r2SCAN predicts that ZrCoNi$_{4}$ (F$\bar{4}$3m) has a total spin moment per formula unit of 2.63 μB.
r2SCAN predicts that Ba$_{2}$LuBiO$_{6}$ (Fm$\bar{3}$m) has a total spin moment per formula unit of 0.00 μB.
r2SCAN gives GdTiMoN4 (Cmc21) a total spin moment per formula unit of 6.97 μB.
PBEsol gives CaVO$_{3}$ (Cmcm) (remark: another spin order may be lower) a total spin moment per formula unit of 1.0 μB.
r²SCAN+U gives FeAlO$_{3}$ (R$\bar{3}$) a total spin moment per formula unit of 0.00 μB.
PBE gives NaH$_{2}$F$_{3}$ (P2$_{1}$/m) a total spin moment per formula unit of 0.00 μB.
r2SCAN gives Cs2AgCl (P4/mmm) a total spin moment per formula unit of 0.00 μB.
r2SCAN gives CrAuAl$_{2}$ (Pm) a total spin moment per formula unit of 0.00 μB.
r2SCAN gives FeSi (iron monosilicide) (Pnma) a total spin moment per formula unit of 0.00 μB.
r2SCAN predicts that YNb$_{2}$Os$_{3}$ (P4/mmm) has a total spin moment per formula unit of 0.00 μB.
r2SCAN gives Pt$_{3}$Cu$_{2}$In$_{3}$ (Cmcm) a total spin moment per formula unit of 0.00 μB.
r2SCAN predicts that CuGa$_{2}$O$_{4}$ (copper(II) gallate) (P4$_{1}$22) has a total spin moment per formula unit of 0.00 μB.